DFT results

Formula  Symmetry  System  Functional  Cutoff frequency for 50% of the phonon heat transport in 100 nm grains [cm-1]  Cutoff frequency for 90% of the phonon heat transport in 100 nm grains [cm-1]
double perovskite NaLa<sub>2</sub>OsO<sub>6</sub>  -  T = 600 K  r2SCAN  55  148
RbKAgF6  #8  at 300 kelvin  r2SCAN  46  122
CaLaAl<sub>3</sub>O<sub>7</sub>  Cmm2, no. 35  T = 300 K  r2SCAN  78  438
TiSe<sub>5</sub>  Cmcm, no. 63  T = 600 K  r2SCAN+rVV10  57  123
CaY<sub>2</sub>Te<sub>2</sub>Se<sub>2</sub>  P2/m, no. 10  T = 600 K  r2SCAN+rVV10  56  138
Na<sub>2</sub>GeS<sub>3</sub>  P2<sub>1</sub>/c, no. 14  T = 300 K  r2SCAN  40  193
CaMg<sub>2</sub>Ti<sub>2</sub>O<sub>7</sub>  Cmc2<sub>1</sub>, no. 36  T = 300 K  r2SCAN  94  290
ordered CaSn<sub>0.75</sub>Ge<sub>0.25</sub>N<sub>2</sub>  R-3m, no. 166  T = 300 K  r2SCAN  116  305
Na<sub>3</sub>Sc(BO<sub>3</sub>)<sub>2</sub>  P2<sub>1</sub>/c, no. 14  T = 300 K  r2SCAN  85  385
NiC2N4H2  Pnnm  at 300 K  r2SCAN  89  200
mullite-type Bi<sub>2</sub>Ga<sub>2</sub>Al<sub>2</sub>O<sub>9</sub>  -  T = 600 K  r2SCAN  60  284
CuAlCl4  Pna21  at 300 K  r2SCAN+rVV10  26  49
YAlO2S  P4mm  at 600 K  r2SCAN  127  444
Gd<sub>3</sub>ScO<sub>6</sub>  Cmc2<sub>1</sub>, no. 36  T = 300 K  r2SCAN  60  247
LaPO4  P21/c  at 600 K  r2SCAN  68  484
InSbSe  Cm  at 600 K  r2SCAN+rVV10  37  73
SrSi<sub>7</sub>N<sub>10</sub>  Pc, no. 7  T = 600 K  r2SCAN  306  611
spinel Co<sub>2</sub>FeS<sub>4</sub>  -  T = 300 K  r2SCAN  97  238
LaSbO<sub>4</sub> (lanthanum orthoantimonate)  P2<sub>1</sub>/c, no. 14  T = 300 K  r2SCAN  66  303
CeHf<sub>7</sub>O<sub>16</sub>  P-1, no. 2  T = 600 K  r2SCAN  69  293
La2MgGeO6  R-3  at 600 K  r2SCAN  106  527
Sr<sub>5</sub>P<sub>4</sub>  Cmce, no. 64  T = 600 K  r2SCAN+rVV10  44  132
Na<sub>3</sub>Ca<sub>3</sub>AlP<sub>4</sub>  P6<sub>3</sub>mc, no. 186  T = 300 K  r2SCAN  53  198
SnI<sub>2</sub>O<sub>6</sub>F<sub>2</sub>  P2<sub>1</sub>, no. 4  T = 300 K  r2SCAN+rVV10  50  211